{"formula": "BaVF7", "sg": "P21/m", "xc": "r2SCAN", "hole–LO-phonon Fröhlich coupling α_h": 15.0, "mean LO phonon frequency ω_LO [meV]": 35}
{"formula": "Sn2O(C4O4)·H2O", "sg": "C2/m", "xc": "r2SCAN+rVV10 and r2SCAN", "hole–LO-phonon Fröhlich coupling α_h": 3.05, "hole-polaron binding energy E_b [meV]": 126, "hole polaron effective mass [m_0]": 1.5, "mean LO phonon frequency ω_LO [meV]": 40}
{"formula": "Zr2Ni2GaBi", "sg": "I-42d", "xc": "r2SCAN", "hole–LO-phonon Fröhlich coupling α_h": 0.254, "hole-polaron binding energy E_b [meV]": 7.7, "hole polaron effective mass [m_0]": 1.2, "mean LO phonon frequency ω_LO [meV]": 30}
{"formula": "C5H9ErN2O8", "sg": "C2221", "xc": "r2SCAN+rVV10 and r2SCAN", "hole–LO-phonon Fröhlich coupling α_h": 10.0, "mean LO phonon frequency ω_LO [meV]": 45}
{"formula": "Ba4ZrSe6", "sg": "R-3c", "xc": "r2SCAN+rVV10 and r2SCAN", "hole–LO-phonon Fröhlich coupling α_h": 2.91, "hole-polaron binding energy E_b [meV]": 74, "hole polaron effective mass [m_0]": 3.7, "mean LO phonon frequency ω_LO [meV]": 24}